Calculated properties

compound & space group & method & result \\
\hline
RbCuMgS2 & Cmme & r2SCAN & effective mass of electrons 0.42 m_e \\
AlCu₅Zr₆ & Immm, #71 & r2SCAN & Zr 4d partial density of states at the Fermi level per eV per Zr atom 0.96; Cu 3d partial density of states at the Fermi level per eV per Cu atom 0.16; Al 3p partial density of states at the Fermi level per eV per Al atom 0.54 \\